First-principles data

NaBaSF [P4/nmm] by LDA → cell volume (8 atoms) 167.9 Å³, volume per atom 20.98 Å³
PbH3BrClF [Pnma] by rVV10 → cell volume V 565.8 Å³, number of atoms in the cell 28
YNiC2 [Amm2] by HSE06+D3 → cell volume V 92.80 Å³, number of atoms in the cell 8, volume per atom 11.60 Å³
orthorhombic tridymite (SiO2) [C222_1] by PBEsol → unit cell volume 367.1 Å³, number of formula units Z 8
Cd3BeS4 [Pmn21] by HSE06 → unit cell volume 353.4 Å³, number of formula units Z 2, volume per atom 22.09 Å³
CaWO4 [I41/a] by LDA → unit-cell volume (24 atoms) 291.7 Å³
BaRh2Sn2 [I4/mmm] by PBEsol → volume of the unit cell 234.0 Å³, number of atoms in the cell 10
Mg2BiSbN4 [Pmn2_1] by HSE06 → volume of the unit cell (Z = 2) 238.9 Å³
Ta2W [I4/mmm] by PBEsol → unit cell volume (6 atoms) 101.4 Å³
HfNbAlC [P-3m1] by PBEsol → unit cell volume (8 atoms) 122.2 Å³
Ba7Sn(BO3)6 [R-3] by r²SCAN → unit cell volume (hexagonal axes, 96 atoms) 1429 Å³
AlGaO3 [Cmc2_1] by SCAN+rVV10 → cell volume V (Z = 4) 194.1 Å³, volume per atom 9.706 Å³
Ta2AlC MAX phase [P6_3/mmc] by r²SCAN-L → cell volume V 114.6 Å³, number of atoms in the cell 8
NdGaO3 [Pnma] by HSE06+D3 → conventional cell volume 225.2 Å³, number of formula units Z 4
TlAgI2 [I4/mcm] by r²SCAN → cell volume V (16 atoms) 550.6 Å³
BiSeI [Pnma] by MACE-MPA-0 (machine-learned potential) → conventional cell volume 459.7 Å³, number of atoms in the cell 12
Fe2MnGa [I4/mmm] by r²SCAN → unit cell volume 105.0 Å³, number of atoms in the cell 8
Ga4N3P [P3m1] by GFN1-xTB (tight binding) → unit cell volume (8 atoms) 124.4 Å³
Zn4InP5 [P-1] by r²SCAN+rVV10 → unit-cell volume 785.6 Å³, number of atoms in the cell 40
ScHfIrPd [F-43m] by r²SCAN → volume of the conventional unit cell 279.3 Å³, number of formula units Z 4
Ca3In2O6 [I4/mmm] by LDA → cell volume V (22 atoms) 308.2 Å³
KGe2N3 [C2/c] by r²SCAN → unit cell volume 1323 Å³, number of atoms in the cell 96, volume per atom 13.78 Å³
Mg2PtGa [F-43m] by LDA → unit cell volume 250.6 Å³, number of atoms in the cell 16, volume per atom 15.66 Å³
IrIn6Sb2 [P-62m] by r²SCAN+rVV10 → unit cell volume (9 atoms) 220.0 Å³, volume per atom 24.44 Å³